Computed values

crystal & symmetry & method & result \\
\hline
monoclinic Ca$_{2}$Ir$_{2}$Ge$_{2}$C & C2/m, no. 12 & r2SCAN & C 2p orbital occupancy per atom 3.3; occupied C 2p band center relative to the Fermi level -5.19 eV \\
trigonal Pd$_{2}$InSe$_{3}$ & P-3m1, no. 164 & HSE06 & calculated E$_{gap}$ 0.00 eV \\